First-principles data

Formula & Symmetry & Functional & Result \\
\hline
Fr1 O8 Ru2 & R$\bar{3}$m & r2SCAN & absorption of a small sphere in water (400 to 700 nm) 0.56 μm²/μm³; absorption of a small sphere in water (700 to 1350 nm) 0.07 μm²/μm³ \\
Ir1 Zn1 Zr4 & I422 & r2SCAN & shear modulus 32.7 GPa; Young's modulus 90.4 GPa; Poisson ratio 0.38; density 8.67 g/cm³; hydrostatic bulk modulus 128 GPa; universal anisotropy index 0.80 \\
As1 C1 Cr2 & P6$_{3}$/mmc & PBEsol & bulk modulus 221 GPa \\
C$_{14}$H$_{10}$S$_{5}$ & P$\bar{1}$ & r²SCAN+rVV10 & mean electron mass 2.20 electron masses \\